{"formula": "tetragonal Ni14GaGe", "sg": "P4/mmm, No. 123", "xc": "r2SCAN + spin-orbit coupling", "magnetic hardness parameter": 0.60, "upper bound on (BH)_max [kJ/m³]": 62, "total spin magnetisation (μ₀M_spin) [T]": 0.56}